Simulation summary

When TiSnGeO6 [P-31c] is calculated with DFT (r2SCAN), the field gradient Vzz (Ti) is 2.18 ×10²¹ V/m², the field gradient's asymmetry (Ti) is 0.00, the quadrupole coupling size (Ti) is 13.0 MHz, the highest NQR line (Ti) is 2.78 MHz, the field gradient Vzz (Sn) is -1.15 ×10²¹ V/m² and the field gradient's asymmetry (Sn) is 0.00.

When tetragonal LaAlSn2 [P4/mmm] is calculated with DFT (r2SCAN), the field gradient Vzz (La) is 0.45 ×10²¹ V/m², the field gradient's asymmetry (La) is 0.00, the quadrupole coupling size (La) is 2.27 MHz, the highest NQR line (La) is 0.486 MHz, the field gradient Vzz (Al) is 1.93 ×10²¹ V/m² and the field gradient's asymmetry (Al) is 0.00.